At the r²SCAN level, ordered W₀.₇₅Mo₀.₂₅ (R3̄m, No. 166) shows an unscreened free-electron (Drude) plasma energy of 7.62 eV, an energy of the lowest plasmon mode of 10.60 eV, a solar absorptance of an opaque sample of 37 %, a T_vis of a 10 nm film of 16 %, a hyperbolic window width of 0.00 eV and an average interband dielectric loss factor ε″ over the 800–2500 nm band of 20.